Computed values

r2SCAN gives intermetallic Mg$_4$AuBi (#123) a cell volume per atom of 24.5 Å^3/atom. r2SCAN predicts that Ca$_2$CeS$_4$ (calcium cerium sulfide) (#55) has an occupation n_5d per Ce atom of 2.1, an occupation n_4f per Ce atom of 1.0, a mean energy of the filled cerium 4f states measured from the valence band edge of -0.63 eV, an occupation n_3p per S atom of 4.9 and a mean energy of the filled sulfur 3p states measured from the valence band edge of -1.46 eV. LAK gives ZrSnO4 (Pmm2) (remark: doubtful: it includes the strain energy of another functional's geometry) an enthalpy of formation of -2.86 eV/atom. r2SCAN+rVV10 with HSE06 band edges gives Rb on Pt's site in Rb2Pt3S4 (Fmmm) (site 8e at 0.25 0.25 0, in the growth that favours it most) (remark: further charges may be stable) a defect formation enthalpy with the Fermi energy at midgap of 2.03 eV. r2SCAN gives V$_2$Os$_7$C (vanadium osmium carbide) (#164) a total magnetic moment per atom of 0.00 μ_B/atom. r2SCAN+rVV10 predicts that AgHgI (Pm) has an enthalpy of formation of -0.13 eV/atom. r2SCAN predicts that the (130) surface of Zr4CuO2 (Cmcm) (ending in Cu over Zr) has a surface energy γ of 1.62 J/m^2. r2SCAN gives Ba$_2$SrSeO$_6$ (#225) an energy above hull (E$_{hull}$) of 0.0 meV atom⁻¹, a cohesive energy of the solid of 4.86 eV/atom and a density ρ of 6.07 g/cc. r2SCAN+U predicts that Ba$_3$Co$_2$RuO$_9$ (barium cobalt ruthenium oxide) (#8) has a conduction-band effective mass of 33.00 m₀. r2SCAN gives BaNb$_4$O$_{11}$ (barium niobium oxide) (#182) an electron DOS effective mass of 6.3 m₀, a N$_c$ at 300 K of 4e+20 cm⁻³, an E$_{CB2}$ − E$_{CB1}$ of 0.00 eV, a hole effective mass m$_h$* of 4.5 m₀, a density-of-states mass m$_d$* for holes of 5.2 m₀ and an effective density of states in the valence band at 300 K of 3e+20 cm⁻³. r2SCAN predicts that intermetallic VW (#129) has a mean Bader charge on vanadium atoms of 0.52 e and a mean Bader charge on tungsten atoms of -0.52 e. r2SCAN predicts that the (211) face of CsCl-type GdZn has a WF of 3.19 eV.